Simulation summary

Ti2Nb2Co (I4/mmm) was studied in r2SCAN, where its Drude plasma energy ħΩ_p equals 4.28 eV, its Fermi-surface rms average of v_F equals 3.56 ×10⁵ m/s, its resistivity–mean free path product (ρλ) equals 10.4 ×10⁻¹⁶ Ω m², its minimum plasma energy ħω_p equals 2.36 eV, its largest intraband plasma frequency equals 4.98 eV and its figure of merit ρλ along the optimal transport axis equals 7.75 ×10⁻¹⁶ Ω m².
EuPd2Cu3 (P6/mmm) was studied in r2SCAN, where its Drude plasma energy ħΩ_p equals 4.49 eV, its Fermi-surface rms average of v_F equals 3.85 ×10⁵ m/s, its resistivity–mean free path product (ρλ) equals 13.1 ×10⁻¹⁶ Ω m², its minimum plasma energy ħω_p equals 4.32 eV, its largest intraband plasma frequency equals 4.57 eV and its figure of merit ρλ along the optimal transport axis equals 12.4 ×10⁻¹⁶ Ω m².
Ga6ZrHf (#123) was studied in r2SCAN, where its Drude plasma energy ħΩ_p equals 7.57 eV, its Fermi-surface rms average of v_F equals 9.99 ×10⁵ m/s, its resistivity–mean free path product (ρλ) equals 9.24 ×10⁻¹⁶ Ω m², its minimum plasma energy ħω_p equals 7.51 eV, its largest intraband plasma frequency equals 7.69 eV and its figure of merit ρλ along the optimal transport axis equals 8.97 ×10⁻¹⁶ Ω m².
Within r2SCAN, Sn2InY2 (#127) is found to have a Drude plasma energy ħΩ_p of 3.49 eV, a Fermi-surface rms average of v_F of 5.17 ×10⁵ m/s and a resistivity–mean free path product (ρλ) of 21.7 ×10⁻¹⁶ Ω m².
HfGaSe (#129) was studied in r2SCAN, where its Drude plasma energy ħΩ_p equals 4.80 eV, its Fermi-surface rms average of v_F equals 6.07 ×10⁵ m/s, its resistivity–mean free path product (ρλ) equals 16.5 ×10⁻¹⁶ Ω m², its minimum plasma energy ħω_p equals 1.42 eV, its largest intraband plasma frequency equals 5.80 eV and its figure of merit ρλ along the optimal transport axis equals 11.7 ×10⁻¹⁶ Ω m².
Within r2SCAN, Cu6ScY5 (#71) is found to have a Drude plasma energy ħΩ_p of 4.37 eV, a Fermi-surface rms average of v_F of 5.14 ×10⁵ m/s, a resistivity–mean free path product (ρλ) of 13.7 ×10⁻¹⁶ Ω m², a minimum plasma energy ħω_p of 4.32 eV, a largest intraband plasma frequency of 4.44 eV and a figure of merit ρλ along the optimal transport axis of 13.5 ×10⁻¹⁶ Ω m².
La2SiTe (#166) was studied in r2SCAN+rVV10, where its Drude plasma energy ħΩ_p equals 1.00 eV, its Fermi-surface rms average of v_F equals 3.64 ×10⁵ m/s, its resistivity–mean free path product (ρλ) equals 192 ×10⁻¹⁶ Ω m², its minimum plasma energy ħω_p equals 0.84 eV, its largest intraband plasma frequency equals 1.07 eV and its figure of merit ρλ along the optimal transport axis equals 170 ×10⁻¹⁶ Ω m².
Sc5Al (Cmmm) was studied in r2SCAN, where its Drude plasma energy ħΩ_p equals 1.37 eV, its Fermi-surface rms average of v_F equals 1.84 ×10⁵ m/s, its resistivity–mean free path product (ρλ) equals 53.0 ×10⁻¹⁶ Ω m², its minimum plasma energy ħω_p equals 1.25 eV, its largest intraband plasma frequency equals 1.43 eV and its figure of merit ρλ along the optimal transport axis equals 50.9 ×10⁻¹⁶ Ω m².
Within r2SCAN, CdEr2Ge2 (#127) is found to have a Drude plasma energy ħΩ_p of 3.01 eV, a Fermi-surface rms average of v_F of 5.28 ×10⁵ m/s, a resistivity–mean free path product (ρλ) of 30.2 ×10⁻¹⁶ Ω m², a minimum plasma energy ħω_p of 2.71 eV, a largest intraband plasma frequency of 3.54 eV and a figure of merit ρλ along the optimal transport axis of 20.4 ×10⁻¹⁶ Ω m².
Within r2SCAN, Co2Y3Si7 (#38) is found to have a Drude plasma energy ħΩ_p of 3.63 eV, a Fermi-surface rms average of v_F of 4.23 ×10⁵ m/s, a resistivity–mean free path product (ρλ) of 16.7 ×10⁻¹⁶ Ω m², a minimum plasma energy ħω_p of 2.06 eV, a largest intraband plasma frequency of 4.35 eV and a figure of merit ρλ along the optimal transport axis of 11.7 ×10⁻¹⁶ Ω m².
AlNi4Ca2P3 (#115) was studied in r2SCAN, where its Drude plasma energy ħΩ_p equals 4.35 eV, its Fermi-surface rms average of v_F equals 4.34 ×10⁵ m/s, its resistivity–mean free path product (ρλ) equals 11.8 ×10⁻¹⁶ Ω m², its minimum plasma energy ħω_p equals 4.00 eV, its largest intraband plasma frequency equals 4.52 eV and its figure of merit ρλ along the optimal transport axis equals 10.5 ×10⁻¹⁶ Ω m².
Within r2SCAN, AuCu2Si (#62) is found to have a Drude plasma energy ħΩ_p of 4.78 eV, a Fermi-surface rms average of v_F of 5.99 ×10⁵ m/s, a resistivity–mean free path product (ρλ) of 14.0 ×10⁻¹⁶ Ω m², a minimum plasma energy ħω_p of 4.16 eV, a largest intraband plasma frequency of 5.41 eV and a figure of merit ρλ along the optimal transport axis of 12.1 ×10⁻¹⁶ Ω m².
Within r2SCAN+rVV10, Nb3Ga2S6 (#155) is found to have a Drude plasma energy ħΩ_p of 2.21 eV, a Fermi-surface rms average of v_F of 3.89 ×10⁵ m/s, a resistivity–mean free path product (ρλ) of 40.5 ×10⁻¹⁶ Ω m², a minimum plasma energy ħω_p of 0.39 eV, a largest intraband plasma frequency of 2.70 eV and a figure of merit ρλ along the optimal transport axis of 27.3 ×10⁻¹⁶ Ω m².
Within r2SCAN, Sc8GeAs3Te4 (#166) is found to have a Drude plasma energy ħΩ_p of 3.45 eV, a Fermi-surface rms average of v_F of 5.08 ×10⁵ m/s, a resistivity–mean free path product (ρλ) of 21.6 ×10⁻¹⁶ Ω m², a minimum plasma energy ħω_p of 2.57 eV, a largest intraband plasma frequency of 3.82 eV and a figure of merit ρλ along the optimal transport axis of 17.9 ×10⁻¹⁶ Ω m².
Within r2SCAN+rVV10, PtCs5As2 (#194) is found to have a Drude plasma energy ħΩ_p of 0.88 eV, a Fermi-surface rms average of v_F of 1.43 ×10⁵ m/s, a resistivity–mean free path product (ρλ) of 102 ×10⁻¹⁶ Ω m², a minimum plasma energy ħω_p of 0.60 eV, a largest intraband plasma frequency of 1.28 eV and a figure of merit ρλ along the optimal transport axis of 55.2 ×10⁻¹⁶ Ω m².
Within r2SCAN, TaTi2Mg (#123) is found to have a Drude plasma energy ħΩ_p of 3.04 eV, a Fermi-surface rms average of v_F of 2.52 ×10⁵ m/s, a resistivity–mean free path product (ρλ) of 14.5 ×10⁻¹⁶ Ω m², a minimum plasma energy ħω_p of 2.82 eV, a largest intraband plasma frequency of 3.14 eV and a figure of merit ρλ along the optimal transport axis of 13.8 ×10⁻¹⁶ Ω m².
CrMoB (#51) was studied in r2SCAN, where its Drude plasma energy ħΩ_p equals 2.70 eV, its Fermi-surface rms average of v_F equals 2.61 ×10⁵ m/s, its resistivity–mean free path product (ρλ) equals 20.1 ×10⁻¹⁶ Ω m², its minimum plasma energy ħω_p equals 2.31 eV, its largest intraband plasma frequency equals 3.15 eV and its figure of merit ρλ along the optimal transport axis equals 16.5 ×10⁻¹⁶ Ω m².
InSi23 (#223) was studied in r2SCAN, where its Drude plasma energy ħΩ_p equals 1.68 eV, its Fermi-surface rms average of v_F equals 3.56 ×10⁵ m/s and its resistivity–mean free path product (ρλ) equals 63.4 ×10⁻¹⁶ Ω m².
Ni4AlGe3 (Cm) was studied in r2SCAN, where its Drude plasma energy ħΩ_p equals 4.84 eV, its Fermi-surface rms average of v_F equals 5.10 ×10⁵ m/s, its resistivity–mean free path product (ρλ) equals 11.4 ×10⁻¹⁶ Ω m², its minimum plasma energy ħω_p equals 3.71 eV, its largest intraband plasma frequency equals 6.22 eV and its figure of merit ρλ along the optimal transport axis equals 7.79 ×10⁻¹⁶ Ω m².
SrIrPdGaSn (P4/nmm) was studied in r2SCAN, where its Drude plasma energy ħΩ_p equals 4.55 eV, its Fermi-surface rms average of v_F equals 5.82 ×10⁵ m/s, its resistivity–mean free path product (ρλ) equals 14.4 ×10⁻¹⁶ Ω m², its minimum plasma energy ħω_p equals 3.22 eV, its largest intraband plasma frequency equals 5.09 eV and its figure of merit ρλ along the optimal transport axis equals 11.5 ×10⁻¹⁶ Ω m².
Within r2SCAN, GaCu7Ca2 (#115) is found to have a Drude plasma energy ħΩ_p of 5.51 eV, a Fermi-surface rms average of v_F of 6.58 ×10⁵ m/s, a resistivity–mean free path product (ρλ) of 11.7 ×10⁻¹⁶ Ω m², a minimum plasma energy ħω_p of 4.84 eV, a largest intraband plasma frequency of 5.82 eV and a figure of merit ρλ along the optimal transport axis of 10.5 ×10⁻¹⁶ Ω m².
Within r2SCAN+rVV10, Rh2BaSb (#166) is found to have a Drude plasma energy ħΩ_p of 3.54 eV, a Fermi-surface rms average of v_F of 5.33 ×10⁵ m/s, a resistivity–mean free path product (ρλ) of 22.2 ×10⁻¹⁶ Ω m², a minimum plasma energy ħω_p of 1.61 eV, a largest intraband plasma frequency of 4.19 eV and a figure of merit ρλ along the optimal transport axis of 16.4 ×10⁻¹⁶ Ω m².
Within r2SCAN, Ag4Mg2CaBa (#166) is found to have a Drude plasma energy ħΩ_p of 5.03 eV, a Fermi-surface rms average of v_F of 7.24 ×10⁵ m/s, a resistivity–mean free path product (ρλ) of 15.2 ×10⁻¹⁶ Ω m², a minimum plasma energy ħω_p of 2.95 eV, a largest intraband plasma frequency of 5.80 eV and a figure of merit ρλ along the optimal transport axis of 11.8 ×10⁻¹⁶ Ω m².
AlGaRh (#107) was studied in r2SCAN, where its Drude plasma energy ħΩ_p equals 4.81 eV, its Fermi-surface rms average of v_F equals 6.64 ×10⁵ m/s, its resistivity–mean free path product (ρλ) equals 14.3 ×10⁻¹⁶ Ω m², its minimum plasma energy ħω_p equals 4.35 eV, its largest intraband plasma frequency equals 5.03 eV and its figure of merit ρλ along the optimal transport axis equals 13.4 ×10⁻¹⁶ Ω m².